Simulation summary

| compound | space group | theory | result |
|---|---|---|---|
| orthorhombic Sr₂CoGaO₅ | Cmc2₁, No. 36 | r2SCAN+U | cobalt electric field gradient (V_zz) 15.2 ×10²¹ V/m²; EFG asymmetry (Co) 0.17; magnitude of the Co quadrupole coupling constant 154 MHz; highest nuclear quadrupole resonance frequency of cobalt 32.9 MHz; gallium electric field gradient (V_zz) 5.62 ×10²¹ V/m²; EFG asymmetry (Ga) 0.25 |
| tetragonal Sr₂MnRh₄Sn₃ | P4̄m2, No. 115 | r²SCAN | strontium electric field gradient (V_zz) 0.85 ×10²¹ V/m²; EFG asymmetry (Sr) 0.72; magnitude of the Sr quadrupole coupling constant 6.23 MHz; highest nuclear quadrupole resonance frequency of strontium 0.993 MHz; manganese electric field gradient (V_zz) 2.35 ×10²¹ V/m²; EFG asymmetry (Mn) 0.00 |